CaPd8Al4 (I4/mmm) was studied in DFT-r2SCAN, where its elastic stiffness constant C<sub>11</sub> equals 243 GPa, its elastic stiffness constant C<sub>12</sub> equals 118 GPa, its elastic stiffness constant C<sub>13</sub> equals 86.2 GPa, its elastic stiffness constant C<sub>33</sub> equals 224 GPa, its elastic stiffness constant C<sub>44</sub> equals 36.8 GPa and its elastic stiffness constant C<sub>66</sub> equals 55.6 GPa.
high-temperature clinoenstatite (MgSiO<sub>3</sub>) (No. 15) was studied in DFT-r2SCAN, where its elastic stiffness constant C<sub>46</sub> equals -0.8 GPa.
Pd<sub>6</sub>Sr<sub>2</sub>Ge (No. 12) was studied in DFT-r2SCAN, where its elastic stiffness constant C<sub>11</sub> equals 149 GPa, its elastic stiffness constant C<sub>12</sub> equals 70.5 GPa, its elastic stiffness constant C<sub>13</sub> equals 81.8 GPa, its elastic stiffness constant C<sub>22</sub> equals 157 GPa, its elastic stiffness constant C<sub>23</sub> equals 78.5 GPa and its elastic stiffness constant C<sub>33</sub> equals 145 GPa.
Ba<sub>3</sub>AsS (No. 11) was studied in r²SCAN+rVV10, where its elastic stiffness constant C<sub>46</sub> equals -0.5 GPa.
Al<sub>3</sub>CoSc<sub>2</sub> (No. 194) was studied in DFT-r2SCAN, where its elastic stiffness constant C<sub>11</sub> equals 214 GPa, its elastic stiffness constant C<sub>12</sub> equals 53.6 GPa, its elastic stiffness constant C<sub>13</sub> equals 53.8 GPa, its elastic stiffness constant C<sub>33</sub> equals 227 GPa and its elastic stiffness constant C<sub>44</sub> equals 96.9 GPa.
Within DFT-r2SCAN, NbV4Sn (F-43m) is found to have an elastic stiffness constant C<sub>11</sub> of 215 GPa, an elastic stiffness constant C<sub>12</sub> of 147 GPa and an elastic stiffness constant C<sub>44</sub> of 56.8 GPa.
Zn<sub>5</sub>Cu<sub>3</sub> (No. 123) was studied in DFT-r2SCAN, where its elastic stiffness constant C<sub>11</sub> equals 135 GPa, its elastic stiffness constant C<sub>12</sub> equals 121 GPa, its elastic stiffness constant C<sub>13</sub> equals 119 GPa, its elastic stiffness constant C<sub>33</sub> equals 130 GPa, its elastic stiffness constant C<sub>44</sub> equals 93.3 GPa and its elastic stiffness constant C<sub>66</sub> equals 97.1 GPa.
Within DFT-r2SCAN, Na3POS3 (Cmc21) is found to have an elastic stiffness constant C<sub>44</sub> of 12.5 GPa, an elastic stiffness constant C<sub>55</sub> of 16.3 GPa and an elastic stiffness constant C<sub>66</sub> of 8.6 GPa.
Ag<sub>6</sub>Ge<sub>2</sub>O<sub>7</sub> (No. 4) was studied in DFT-r2SCAN, where its elastic stiffness constant C<sub>11</sub> equals 84.8 GPa, its elastic stiffness constant C<sub>12</sub> equals 59.7 GPa, its elastic stiffness constant C<sub>13</sub> equals 57.8 GPa, its elastic stiffness constant C<sub>22</sub> equals 87.0 GPa, its elastic stiffness constant C<sub>23</sub> equals 66.2 GPa and its elastic stiffness constant C<sub>33</sub> equals 79.8 GPa.
Co<sub>3</sub>Fe<sub>2</sub>Si (No. 65) was studied in DFT-r2SCAN, where its elastic stiffness constant C<sub>44</sub> equals 153 GPa, its elastic stiffness constant C<sub>55</sub> equals 152 GPa and its elastic stiffness constant C<sub>66</sub> equals 81.0 GPa.
TaMo2 (Cmcm) was studied in DFT-r2SCAN, where its elastic stiffness constant C<sub>11</sub> equals 456 GPa, its elastic stiffness constant C<sub>12</sub> equals 147 GPa, its elastic stiffness constant C<sub>13</sub> equals 152 GPa, its elastic stiffness constant C<sub>22</sub> equals 391 GPa, its elastic stiffness constant C<sub>23</sub> equals 212 GPa and its elastic stiffness constant C<sub>33</sub> equals 399 GPa.
Rb2B4O7 (P-1) was studied in DFT-r2SCAN, where its elastic stiffness constant C<sub>11</sub> equals 85.1 GPa, its elastic stiffness constant C<sub>12</sub> equals 41.7 GPa, its elastic stiffness constant C<sub>13</sub> equals 25.6 GPa, its elastic stiffness constant C<sub>22</sub> equals 67.5 GPa, its elastic stiffness constant C<sub>23</sub> equals 19.6 GPa and its elastic stiffness constant C<sub>33</sub> equals 122 GPa.